Simulation summary

Q: What does DFT (PBEsol) give for ordered In0.5Ga0.5Sb0.25As0.75 (C2)?
A: The conventional cell volume (16 atoms) is 427.5 Å³.

Task: estimate the r2SCAN+D3(BJ)-ATM result for ordered In0.75Al0.25As (I-42m).
Answer: conventional cell volume 425.8 Å³, number of atoms in the cell 16 and volume per atom 26.61 Å³